First-principles data

Calculations on a (112̄1)-oriented surface of ordered Zr₀.₂₅Ti₀.₇₅ (P6/mmm) with r2SCAN yield a γ_surf of 1.9 J m⁻².

With r2SCAN, we obtain for the (100) surface of LaCuMgSe3 (P21/m) (ending in Se over Mg) a γ_surf of 0.5 J m⁻².

With r2SCAN, we obtain for the (210) surface of Na3LaO3 (Pm-3m) a γ_surf of 0.8 J m⁻².

With r2SCAN, we obtain for the (101) surface of YRu2Ge2 (I4/mmm) (ending in Ge over Ru) a γ_surf of 2.0 J m⁻².